Calculated properties

ordered InP0.2As0.6Sb0.2 [Imm2]; r2SCAN; cell volume (20 atoms) 583.8 Å³
rock-salt NaBr [Fm-3m]; WC; cell volume (Z = 4) 210.8 Å³; volume per atom 26.35 Å³
InCu2O4 [I41/a]; r2SCAN; cell volume 289.6 Å³; number of atoms in the cell 28; volume per atom 10.34 Å³
GaRhHfMg [F-43m]; r2SCAN; cell volume 267.3 Å³; number of atoms in the cell 16; volume per atom 16.71 Å³
Cd12Hg2CuGdS16 [I-42m]; r²SCANh; cell volume 1613 Å³; number of atoms in the cell 64; volume per atom 25.21 Å³
Pt3La4As2Te2 [Imm2]; PBE; cell volume (Z = 2) 565.0 Å³
Cu2Te3I2 [R-3m]; r²SCAN+rVV10; cell volume (hexagonal axes) 646.8 Å³; number of atoms in the cell 21
In6PAs3Sb2 [P-4m2]; TM; cell volume 355.9 Å³; number of atoms in the cell 12
Al2CTe [I-42d]; r2SCAN; cell volume 298.3 Å³; number of formula units Z 4; volume per atom 18.64 Å³
bcc Ga [Im-3m]; PBE (remark: doubtful); cell volume (2 atoms) 38.45 Å³; volume per atom 19.22 Å³
ordered AgAl0.75Ga0.25Se2 [P1]; PET-OMAD-S (machine-learned potential); cell volume (16 atoms) 386.7 Å³
Y5Ge2O12 [C2/m]; MACE-MPA-0 (machine-learned potential); cell volume (38 atoms) 505.2 Å³
TiZrBa2O6 [P4/mmm]; MACE-MPA-0 (machine-learned potential); cell volume 143.1 Å³; number of formula units Z 1
CrF3 [R-3c]; HSE06+D3 (remark: D3 may have made this false); cell volume (hexagonal axes, 24 atoms) 284.9 Å³; volume per atom 11.87 Å³
Ra2SrOsO6 [Fm-3m]; r2SCAN; cell volume (40 atoms) 647.2 Å³; volume per atom 16.18 Å³
BeMnF4 [I41/amd]; r²SCAN+U; cell volume (Z = 4) 257.8 Å³